Computed values

Q: What does GGA-PBE give for cubic Li3NbTe4 (P-43m)?
A: The unit cell volume (8 atoms) is 288.1 Å³ and the volume per atom is 36.01 Å³.

Task: estimate the r²SCAN result for hexagonal BN (P6_3/mmc).
Answer: cell volume 37.28 Å³ and number of formula units Z 2